* orthorhombic InAuMnTe3 in Cmcm, No. 63: r2SCAN+rVV10 formation energy per atom -0.3 eV/atom
* Cu3Ge in P63/mmc: DFT-r2SCAN (remark: metallic, and in good metals electrons carry most of the heat) carrier thermal conductivity at 300 K according to the Wiedemann–Franz law 97 W/(m·K), B/G ratio 2.94, longitudinal elastic wave velocity (vl) 4.88 km/s, transverse sound velocity 2.36 km/s, average sound velocity 2.65 km/s, Debye temperature 342 K, κL,min 1.0 W/(m·K)
* monoclinic TiZrCa2O6 in P21/c, No. 14, p-type carriers: HSE06 + spin-orbit coupling S (600 K, doping 1e+18 cm⁻³) 842 uV/K, S (600 K, doping 1e+19 cm⁻³) 644 uV/K, S (600 K, doping 1e+20 cm⁻³) 447 uV/K, S (600 K, doping 1e+21 cm⁻³) 263 uV/K
* trigonal PmCs3Sb2O6 in P-3m1, No. 164: r2SCAN shifted to the HSE06 gap ordinary index no at 589 nm (E ⊥ c) 1.96, RI at 589 nm (along c) 1.88
* tetragonal Pd2TiSc in P4/mmm, No. 123: DFT-PBEsol frequency of the lowest Γ-point optical mode (negative values denote imaginary frequencies) 89.14 cm^-1
* orthorhombic Pt3Pd3Rh2 in Immm, No. 71: DFT-r2SCAN closest Rh–Pt contact distance 2.72 angstrom, closest Rh–Pd contact distance 2.73 angstrom, closest Pd–Pt contact distance 2.75 angstrom
* tetragonal Hg2Mg2Sr in I4/mmm, No. 139: HISS density of states N(E) averaged over approximately EF ± 0.2 eV 0.481 states/eV per atom
* orthorhombic YVO8Se2 in Aem2, No. 39: r2SCAN + spin-orbit coupling σa/τ (undoped, 900 K) 7.3e-06 ×10¹⁸ per Ω m s, b-axis electrical conductivity per relaxation time σ/τ of the undoped material at 900 K 0.0026 ×10¹⁸ per Ω m s, conductivity-to-relaxation-time ratio (undoped, c direction, 900 K) 0.0015 ×10¹⁸ per Ω m s
* Ti3O5 in C2/m, (20-1) surface, ending in O over Ti2O2, from the bulk band edges: r2SCAN+U surface ionization potential 3.8 eV
* orthorhombic Cu2BaGeS4 in I222, No. 23: r2SCAN + spin-orbit coupling valence-band spin splitting Δv 0.00 meV, VB spin-splitting coefficient α 0.06 eV Å, conduction-band spin splitting Δc 0.00 meV
* orthorhombic PtK2TeS in Imm2, No. 44: DFT-HSE06 calculated Eg 1.9 eV
* SrRh2(P2O7)2 in P-1, at 600 K: DFT-r2SCAN a-axis κph within one 100 nm crystallite 1.7 W/(m·K), intragrain lattice thermal conductivity along b for a grain size of 100 nm 1.8 W/(m·K), lattice thermal conductivity along the c axis within a single 100 nm grain 1.6 W/(m·K)
* non-crystalline Ge0.36As0.28Te0.26S0.1: r2SCAN+rVV10 (remark: a learned potential made the glass; this method failed its lab check; its conductivities tend to be low) Allen-Feldman thermal conductivity at 100 K 0.157 W/(m·K), Allen-Feldman thermal conductivity at 150 K 0.166 W/(m·K), Allen-Feldman thermal conductivity at 200 K 0.170 W/(m·K), Allen-Feldman thermal conductivity at 250 K 0.172 W/(m·K), Allen-Feldman thermal conductivity at 400 K 0.175 W/(m·K), Allen-Feldman thermal conductivity at 500 K 0.175 W/(m·K)
* triclinic Ti2CrO5 in P-1, No. 2: r2SCAN+U shear modulus 93 GPa, Young's modulus of elasticity 242 GPa
* orthorhombic Cu3MoS4 in Imm2, No. 44: DFT-PBEsol formation energy per atom -0.3 eV/atom
* trigonal Mn2CaAs2 in P-3m1, No. 164, biaxial ε∥ = +2%, (0001) plane: DFT-r2SCAN (remark: not the ground state) density of states N(E) averaged over approximately EF ± 0.2 eV 0.236 states/eV per atom, spin polarization near the Fermi level -55.85 %, highest spin moment of any atom 4.496 Bohr magnetons, energy difference ΔE with respect to the unstrained lattice 6.664 meV/atom, mean in-plane stress σ∥ (positive = tensile) 2.419 GPa
* orthorhombic IOF3 in P212121, No. 19: r2SCAN+rVV10 shifted to the HSE06 gap index of refraction for a-polarized light (589 nm) 1.83, index of refraction for b-polarized light (589 nm) 1.79, RI at 589 nm (along c) 1.88
* greenockite (CdS), structure from r2SCAN with the rVV10 vdW correction: G0W0 and the Wannier-Mott model, for the lowest exciton, which may be dark or indirect (remark: with the binding by the Wannier–Mott model) calculated optical band gap 2.43 eV; vs experiment: band gap = 2.42 eV (bulk)
* orthorhombic FeAt2 in Ibam, No. 72: r2SCAN + spin-orbit coupling Fe orbital moment for magnetization along the c axis 0.191 Bohr magnetons, At orbital moment for magnetization along the c axis 0.009 Bohr magnetons, local orbital moment on Fe with [1 0.81 0] as the spin quantisation axis 0.115 Bohr magnetons, local orbital moment on At with [1 0.81 0] as the spin quantisation axis 0.010 Bohr magnetons
* tetragonal AlCd2AgTe4 in I-42m, No. 121: HSE06+D3 net magnetization 0.0 μB/atom
* rhombohedral Mn2AcLiH8 in R-3, No. 148: DFT-r2SCAN separation of the two highest valence bands in the VBM spin channel 0.01 eV
* Lu3InC in Pm-3m: r2SCAN, quasi-harmonic to first order mean linear thermal expansion coefficient at 300 K from r2SCAN 8.0 ×10⁻⁶ K⁻¹, average linear thermal expansion coefficient from 300 to 1000 K calculated with r2SCAN 8.5 ×10⁻⁶ K⁻¹, r2SCAN-calculated mean Grüneisen constant at 300 K 1.26, r2SCAN thermal pressure coefficient at 300 K 2.21 MPa/K
* hexagonal TaGe2 in P6222, No. 180, sheared by +0.75% between the [0001] and [1-100] axes: DFT-r2SCAN frequency of the lowest Γ-point optical mode (negative values denote imaginary frequencies) 73.13 cm^-1
* rodolicoite (FePO4): r2SCAN+U (remark: without LO-TO splitting) highest Γ-point phonon frequency 1161 cm^-1